Calculated properties

With r²SCAN, we obtain for GaN2SZr4 (space group P-6m2, No. 187) a principal EFG component V_zz at the Ga site of -16.0 ×10²¹ V/m², a gallium electric field gradient (EFG) asymmetry parameter of 0.00, an absolute value of the nuclear quadrupole coupling constant of gallium of 66.1 MHz, a highest ν_NQR(Ga) of 33.1 MHz, a principal EFG component V_zz at the N site of 0.07 ×10²¹ V/m² and a nitrogen electric field gradient (EFG) asymmetry parameter of 0.00.